First-principles data

| crystal | space group | system | functional | remark | formation energy in the +2 charge state with the Fermi level at the valence band maximum [eV] | formation energy in the 0 charge state with the Fermi level at the valence band maximum [eV] |
|---|---|---|---|---|---|---|
| thulium silver selenide TmAgSe2 | #19 | selenium vacancy (V_Se), site 4a at 0.23 0.58 0.73, in the growth that favours it most | r²SCAN with HSE06 band edges | further charges may be stable | 1.31 | 2.47 |